DFT results

Crystal & Symmetry & Method & Result \\
\hline
Ca7IrZnZr & P4/nmm, no. 129 & DFT (r2SCAN) & unit cell volume 697.8 Å³; number of atoms in the cell 20; volume per atom 34.89 Å³ \\
BeZn4SeTe4 & Imm2 & DFT-PBEsol & cell volume V 511.0 Å³; number of atoms in the cell 20 \\
Ba2Hg2InSn & P-6m2, no. 187 & DFT-PBEsol & unit-cell volume (6 atoms) 190.6 Å³ \\
C2Ge3Si4Zr & Imm2, no. 44 & hybrid DFT (HSE06) & conventional cell volume (Z = 2) 337.1 Å³ \\
PbPd3Te4 & Pmmm, no. 47 & DFT-PBE & cell volume 254.7 Å³; number of atoms in the cell 8; volume per atom 31.83 Å³ \\
GeHfScSi & Pmn2_1, no. 31 & DFT-PBEsol & volume of the conventional unit cell (8 atoms) 140.7 Å³ \\
KSbN2O8 & R-3 & DFT-PBE & conventional cell volume (hexagonal axes) 445.2 Å³; number of formula units Z 3; volume per atom 12.37 Å³ \\
FH2K2Rb & I4/mmm, no. 139 & hybrid DFT (HSE06) & unit-cell volume (12 atoms) 273.9 Å³; volume per atom 22.82 Å³ \\